Simulation summary

[PET-OMat-S (machine-learned potential)] MoPt3Ni in C2/c: unit-cell volume (Z = 4) = 292.0 Å³, volume per atom = 14.60 Å³
[r²SCAN] K2Pd3Te4 in Fmmm: unit-cell volume = 1101 Å³, number of atoms in the cell = 36
[DFT-LDA] Na2CaCl4 in Cmmm: unit-cell volume (Z = 2) = 326.0 Å³
[r²SCAN+rVV10] CsRbK4P2 in R-3m: unit-cell volume (hexagonal axes) = 762.0 Å³, number of formula units Z = 3
[r²SCAN] CeBi3Ir4O14 in R-3m: unit-cell volume (hexagonal axes, Z = 3) = 826.3 Å³
[GGA-PBEsol] IrCo4Ni2 in R3m: unit-cell volume (hexagonal axes, Z = 3) = 234.9 Å³
[r²SCAN] CdInBr3 in Pm-3m: unit-cell volume (Z = 1) = 162.8 Å³
[revPBE] Ag2Sn in R-3m: unit-cell volume (hexagonal axes, 9 atoms) = 194.2 Å³